DFT results

Formula	Symmetry	Method	Result
yttrium scandium boride (YSc3B8)	P6/mmm, hexagonal	DFT-r2SCAN	volume of the conventional unit cell (Z = 1) 127.7 Å³
B6PSb5	P3m1	DFT (LDA)	unit cell volume 199.1 Å³; number of atoms in the cell 12
C30H34O8	P-1, triclinic	r2SCAN+rVV10	unit cell volume (72 atoms) 614.2 Å³
C3H6MoN2O6	P2_1/m, monoclinic	rVV10	volume of the unit cell (36 atoms) 380.4 Å³; volume per atom 10.57 Å³
ordered Nb0.5Ta0.5Mo2	Cmmm, orthorhombic	PET-MAD-S 1.6 (machine-learned potential)	unit cell volume (12 atoms) 197.1 Å³; volume per atom 16.43 Å³
Zn3Te2O	Cmc2_1, orthorhombic	DFT-r2SCAN	volume of the conventional unit cell (24 atoms) 514.4 Å³; volume per atom 21.43 Å³
Ba2(NO3)(OH)3	P-62m	DFT-r2SCAN	cell volume V 158.9 Å³; number of formula units Z 1
CaZn2Si4As6	P312, trigonal	DFT-PBEsol	cell volume V 274.3 Å³; number of atoms in the cell 13
y-YPS	-	PET-OMat-S (machine-learned potential)	cell volume (22 atoms) 290.4 Å³; volume per atom 13.20 Å³
ScPdAuAg	I-4m2	r2SCAN+D3(BJ)	unit-cell volume 133.2 Å³; number of atoms in the cell 8
Si2CGe	Cm	DFT-PBEsol	volume of the conventional unit cell (Z = 4) 240.8 Å³
potassium mercury antimonide (KHgSb)	P6_3/mmc, hexagonal	DFT-HSE06	unit-cell volume (6 atoms) 212.2 Å³